formula  symmetry  case  method  result
K4Ge(P2S6)2  C2/c  on the r2SCAN+rVV10 structure  r2SCANh  computed min. direct gap 3.15 eV
PtSiSb  Pbca  interstitial H  DD-RSH-CAM  (+/0) charge transition level above the VBM 0.16 eV; (+/0) charge transition level below the CBM 0.00 eV
Mn3B2  P4/mbm, #127  -  r²SCAN  number of 3d electrons per manganese atom in filled states 5.8; occupied Mn 3d band center relative to the Fermi level -2.39 eV; number of 2p electrons per boron atom in filled states 2.7; occupied B 2p band center relative to the Fermi level -4.67 eV
Ta5Sn  Cmmm, #65  -  r²SCAN  formation energy from the elements -0.05 eV/atom
Sr3Ag2Sn4  C2/m, #12  -  r²SCAN  CIELAB lightness 74; CIELAB a* (+ red, − green) -4; colour coordinate b* 1; CIELAB chroma 4
In3GaAl4SbAs7  Pm  -  PBEsol  atomic volume 25.5 Å³/atom
Na2SrMg(PO4)2 (102) surface  C2/c, #15  top layer Na (out of Na2SrMgO2), then O, O, O, P, NaSrMgO2 (out of Na2SrMgO2) and P  r²SCAN  occupied surface-state energy relative to the VBM 0.19 eV; tensile surface stress τ averaged over in-plane directions 0.8 N/m
Pd6Cu2Ag  P-6m2, #187  -  r²SCAN  CIELAB lightness 83; CIELAB a* (+ red, − green) 1; colour coordinate b* 3; CIELAB chroma 3
Hf5Ge4  P63/mcm, #193  -  r²SCAN  density of states at the Fermi level 0.36 per eV per atom
TiV3Mo3  P-1, #2  -  r²SCAN  zz component of the Ti electric-field-gradient tensor in its principal axis system -0.69 ×10²¹ V/m²; asymmetry parameter of the electric field gradient at Ti 0.47; magnitude of the Ti quadrupole coupling constant 4.11 MHz; highest ν_NQR(Ti) 0.861 MHz
MgNi2Al  P63/mmc  -  LDA  density of electronic states g(E) within roughly 0.2 eV on either side of the Fermi level 0.562 states/eV per atom; G_Hill 59.57 GPa; Young's modulus (Voigt–Reuss–Hill average) 152.6 GPa; energy per atom referenced to the P4/mmm structure 107.9 meV/atom; VRH Poisson's ratio 0.281; polycrystalline P-wave velocity 6.076 km/s
Ca2YScS4  P2/m, #10  -  r²SCAN  K_0 80 GPa
NaCu6Se4  R-3m, #166  -  r²SCAN  density of states at the Fermi level 0.34 per eV per atom
SrMg22Ga6  Fm-3m, #225  -  r²SCAN  mean Bader charge on strontium atoms 1.16 e; mean Bader charge on magnesium atoms 1.01 e; mean Bader charge on gallium atoms -3.64 e
Sr2Ag3Al  Cm, #8  -  r²SCAN  clean-limit coherence length 2169 nm; r2SCAN London penetration depth λ_L in the clean limit 76 nm; λ⟨ω²⟩ (r2SCAN) 84 meV²; logarithmic average phonon frequency ω_log in r2SCAN 10.2 meV
CaTiO(PO4)  C2/c, #15  -  r2SCAN+U  formation energy from the elements -3.14 eV/atom